DFT-PBEsol run on Ti2Ag [I4/mmm] finished: density of states within about 0.2 eV of the Fermi level = 0.729 states/eV per atom, mean Fermi velocity = 3.210 10⁵ m/s, Drude plasma energy (mean over directions) = 3.992 eV, Drude plasma energy (in the basal plane) = 3.684 eV, Drude plasma energy (along c) = 4.546 eV, resistivity times mean free path, ρλ (mean over directions) = 13.40 10⁻¹⁶ Ω m²
HSEsol run on BaAgAs [P-6m2, #187] finished: net moment = 0.0 μB/atom
SevenNet-l3i5 (machine-learned potential) run on CaBNO5 [P3121, #152] finished: energy of formation = -1.6 eV/atom
PBEsol+DMFT run on Zn3V2O8 (zinc orthovanadate) [Cmce, #64] finished: largest lasting moment of a d shell in the paramagnet = 0.000 μB, largest instantaneous moment of a d shell = 1.477 μB
DFT-HSE06 run on Tl2FeCl2F2 [C2/m] finished: sizes of the largest moments within atomic spheres (Fe) = 3.37 μB
r2SCAN+rVV10 run on Y4CBiSb [Cmcm, #63] finished: field gradient Vzz (C) = 0.86 ×10²¹ V/m², field gradient's asymmetry (C) = 0.00, field gradient Vzz (Bi) = -16.5 ×10²¹ V/m², field gradient's asymmetry (Bi) = 0.04, quadrupole coupling size (Bi) = 169 MHz, highest NQR line (Bi) = 28.1 MHz
DFT (LDA) run on IBrCl2 [P-1, #2], at a pressure of 2 GPa finished: lowest optical phonon at the zone centre (negative if imaginary) = 47.54 cm⁻¹
DFT-HSE06 run on BaPdI4O12 [P1, #1] finished: lattice constant a = 5.965 Å, lattice constant b = 7.443 Å, lattice constant c = 8.156 Å
r2SCAN+rVV10 run on CsRbGeOS2 [C2/m, #12] finished: energy above hull = 13 meV/atom, cohesive energy = 3.87 eV/atom, density = 3.51 g/cm³
DFT-r2SCAN run on Ca2(CN2)F2 [P-3m1, #164] finished: electron Frohlich coupling = 3.03, electron polaron binding = 184 meV, electron polaron mass = 1.3 m_e, hole Frohlich coupling = 10.2, mean longitudinal polar phonon = 58 meV
DFT-PBEsol run on CoW3 [Fm-3m, #225] finished: energy of formation = 0.2 eV/atom
PET-MAD-S 1.6+D3(BJ) (machine-learned potential) run on TiSnPtS6 [R3, #146], at a pressure of 2 GPa finished: lowest optical phonon at the zone centre (negative if imaginary) = 62.87 cm⁻¹